DFT results

Q: What does Boltzmann equation in r2SCAN+U give for monoclinic Cs<sub>7</sub>Cu<sub>7</sub>O<sub>12</sub>(O<sub>2</sub>)<sub>2</sub> (No. 12) (temperature: 300)?
A: The mean lattice thermal conductivity in r2SCAN+U at 300 K is 0.68 W/(m K), the lattice thermal conductivity in its worst direction at 300 K by the Boltzmann equation in r2SCAN+U is 0.52 W/(m K) and the ratio of the best direction's lattice thermal conductivity to the worst's at 300 K by the Boltzmann equation in r2SCAN+U is 1.55.